| Compound | Symmetry | System | Theory | Calculated gap at face [eV] |
|---|---|---|---|---|
| CoSnTeO6 | P-31c | (0001) surface, ending in half a plane of Co over 3 O | r2SCAN+U | 2.26 |
| barium metatantalate(001) | Pmma, #51 | 2 O termination above Ta₂O₂ | r²SCAN | 2.53 |
| BaIn₂P₂(100) | P2₁/m, #11 | In termination above P | r2SCAN+rVV10 | 0.69 |
| Rb4P21I | Cmcm | (001) surface, ending in half a plane of Rb over 2 P | r2SCAN+rVV10 | 0.00 |
| AgBiLa₂S₅(001) | Pnma, #62 | Ag termination above S | r²SCAN | 1.54 |
| AgBiF₄(001) | P4/mmm, #123 | a half-occupied layer of Ag termination above 2 F | r²SCAN | 2.41 |
| LaNiSb(100) | F4̄3m, #216 | a half-occupied layer of Ni termination above LaSb | r²SCAN | 0.18 |
| tin(IV) sulfide(0001) | P6₃/mmc, #194 | S termination above Sn | r2SCAN+rVV10 | 1.70 |
| Ca₂O₈SrV₂(0001) | R3̄, #148 | Ca termination above 3 O | r²SCAN | 4.09 |
| BaFMnP(101) | P4/nmm, #129 | P termination above MnF | r²SCAN | 1.07 |
| InNOZn(010) | Pmc2₁, #26 | InO termination above ZnN | r²SCAN | 0.29 |